At the r²SCAN+U level, MnSnMoO6 (P42nm) shows a density of 6.03 g/cm³.